Calculated properties

Calculations on CoSi2Ta2 (space group C2/m) with r2SCAN+rVV10 yield a conventional cell volume (20 atoms) of 276.8 Å³.
Calculations on double perovskite O6SbSr2Y with HSE06 yield a conventional cell volume of 279.6 Å³, a number of formula units Z of 2 and a volume per atom of 13.98 Å³.
Calculations on Au3In20NbSe32 (space group Cm) with r2SCAN+rVV10 yield a conventional cell volume (Z = 2) of 3181 Å³.
Calculations on HfMgSe4Zn (space group C2/m) with SevenNet-0 (machine-learned potential) yield a conventional cell volume (28 atoms) of 678.3 Å³.
With r2SCAN, we obtain for CoGe2RhSr (space group I-4m2) a conventional cell volume (10 atoms) of 183.6 Å³.
Calculations on Be4F6O (space group P6_3mc) with r2SCAN+rVV10 yield a conventional cell volume of 220.0 Å³ and a number of formula units Z of 2.
With PET-OMat-S (machine-learned potential), we obtain for HfWTi2Si4 (space group Pm) a conventional cell volume of 121.9 Å³ and a number of formula units Z of 1.
Calculations on Cl5IRb6 (space group P-62m) with PET-OMAD-S (machine-learned potential) yield a conventional cell volume of 444.8 Å³, a number of atoms in the cell of 12 and a volume per atom of 37.07 Å³.
With r2SCAN, we obtain for FeGaMnV (space group F-43m) a conventional cell volume of 212.8 Å³ and a number of formula units Z of 4.
Calculations on CdHg2Se2Te (space group Imm2) with r2SCAN+rVV10 yield a conventional cell volume (Z = 2) of 368.4 Å³.
Calculations on LaNi4Si (space group Cmmm) with PBEsol yield a conventional cell volume (12 atoms) of 166.2 Å³.
With r2SCAN+rVV10, we obtain for C4H4MnN8O2 (space group P2_1/c) a conventional cell volume of 395.2 Å³ and a number of formula units Z of 2.